Q: What does DFT (r2SCAN) give for PdCoZr₄ (space group P4/mcc)?
A: The bulk modulus B is 125 GPa.